Calculated properties

| Formula | Symmetry | Case | Theory | Result |
|---|---|---|---|---|
| NaNbS2 | P6_3/mmc, #194 | absolute temperature 300 K | r2SCAN meta-GGA | 3rd-order/2nd-order force ratio in percent for thermal displacements with classical statistics 15; Γ_4ph as a percentage of Γ_total for heat-carrying phonons 7; tunnelling contribution as a percentage of thermal conductivity 1 |
| LiOH·H2O | C2/m, #12 | absolute temperature 300 K | r2SCAN+rVV10 | 3rd-order/2nd-order force ratio in percent for thermal displacements with classical statistics 24 |
| gadolinium pyrogermanate (Gd2Ge2O7) | P4_12_12, #92 | absolute temperature 600 K | r2SCAN meta-GGA | 3rd-order/2nd-order force ratio in percent for thermal displacements with classical statistics 21; Γ_4ph as a percentage of Γ_total for heat-carrying phonons 18; tunnelling contribution as a percentage of thermal conductivity 34 |
| Pr2ThS5 | Pnma, #62 | absolute temperature 300 K | r2SCAN meta-GGA | 3rd-order/2nd-order force ratio in percent for thermal displacements with classical statistics 16; Γ_4ph as a percentage of Γ_total for heat-carrying phonons 4; tunnelling contribution as a percentage of thermal conductivity 10 |
| MnTa2O6 | P42/mnm | at 600 K | r2SCAN+U | 3rd-order/2nd-order force ratio in percent for thermal displacements with classical statistics 20; Γ_4ph as a percentage of Γ_total for heat-carrying phonons 21; tunnelling contribution as a percentage of thermal conductivity 26 |
| YAgOTe | P4/nmm, #129 | absolute temperature 300 K | r2SCAN meta-GGA | 3rd-order/2nd-order force ratio in percent for thermal displacements with classical statistics 19; Γ_4ph as a percentage of Γ_total for heat-carrying phonons 10; tunnelling contribution as a percentage of thermal conductivity 11 |
| CuGaSeS | I2_12_12_1, #24 | absolute temperature 600 K | r2SCAN meta-GGA | 3rd-order/2nd-order force ratio in percent for thermal displacements with classical statistics 29; Γ_4ph as a percentage of Γ_total for heat-carrying phonons 24; tunnelling contribution as a percentage of thermal conductivity 6 |
| terbium(III) oxide (Tb2O3) | Ia-3, #206 | absolute temperature 600 K | r2SCAN meta-GGA | 3rd-order/2nd-order force ratio in percent for thermal displacements with classical statistics 21; Γ_4ph as a percentage of Γ_total for heat-carrying phonons 5; tunnelling contribution as a percentage of thermal conductivity 14 |
| Sm2(CN2)3 | C2/m, #12 | absolute temperature 300 K | r2SCAN meta-GGA | 3rd-order/2nd-order force ratio in percent for thermal displacements with classical statistics 15; Γ_4ph as a percentage of Γ_total for heat-carrying phonons 12; tunnelling contribution as a percentage of thermal conductivity 3 |
| ordered Ba0.5Sr0.5Ga2O4 | Imm2, #44 | absolute temperature 300 K | r2SCAN meta-GGA | 3rd-order/2nd-order force ratio in percent for thermal displacements with classical statistics 18; Γ_4ph as a percentage of Γ_total for heat-carrying phonons 13; tunnelling contribution as a percentage of thermal conductivity 15 |
| SrCaGe | Pnma, #62 | absolute temperature 600 K | r2SCAN meta-GGA | 3rd-order/2nd-order force ratio in percent for thermal displacements with classical statistics 25; Γ_4ph as a percentage of Γ_total for heat-carrying phonons 18; tunnelling contribution as a percentage of thermal conductivity 19 |
| Na4RuH6 | R-3c, #167 | absolute temperature 300 K | r2SCAN meta-GGA | 3rd-order/2nd-order force ratio in percent for thermal displacements with classical statistics 22 |
| magnesium metasilicate ilmenite | - | absolute temperature 300 K | r2SCAN meta-GGA | 3rd-order/2nd-order force ratio in percent for thermal displacements with classical statistics 10; Γ_4ph as a percentage of Γ_total for heat-carrying phonons 3; tunnelling contribution as a percentage of thermal conductivity 2 |
| ordered Sr0.5Ca0.5F2 | R-3m, #166 | absolute temperature 300 K | r2SCAN meta-GGA | 3rd-order/2nd-order force ratio in percent for thermal displacements with classical statistics 21; Γ_4ph as a percentage of Γ_total for heat-carrying phonons 9; tunnelling contribution as a percentage of thermal conductivity 7 |
| Rb3Sc3HfSe8 | R-3m, #166 | absolute temperature 600 K | r2SCAN+rVV10 | 3rd-order/2nd-order force ratio in percent for thermal displacements with classical statistics 27; Γ_4ph as a percentage of Γ_total for heat-carrying phonons 11; tunnelling contribution as a percentage of thermal conductivity 21 |
| spiroffite-type Co2Te3O8 | - | absolute temperature 300 K | r2SCAN+U | 3rd-order/2nd-order force ratio in percent for thermal displacements with classical statistics 15; Γ_4ph as a percentage of Γ_total for heat-carrying phonons 9; tunnelling contribution as a percentage of thermal conductivity 15 |
| orthorhombic holmium orthoferrite | - | absolute temperature 300 K | r2SCAN+U | 3rd-order/2nd-order force ratio in percent for thermal displacements with classical statistics 14; Γ_4ph as a percentage of Γ_total for heat-carrying phonons 10; tunnelling contribution as a percentage of thermal conductivity 9 |
| K3SmGa3B12S12I | P6_322, #182 | absolute temperature 300 K | r2SCAN meta-GGA | 3rd-order/2nd-order force ratio in percent for thermal displacements with classical statistics 15; Γ_4ph as a percentage of Γ_total for heat-carrying phonons 17; tunnelling contribution as a percentage of thermal conductivity 54 |
| Se2S | C2, #5 | absolute temperature 600 K | r2SCAN+rVV10 | 3rd-order/2nd-order force ratio in percent for thermal displacements with classical statistics 28; Γ_4ph as a percentage of Γ_total for heat-carrying phonons 20; tunnelling contribution as a percentage of thermal conductivity 12 |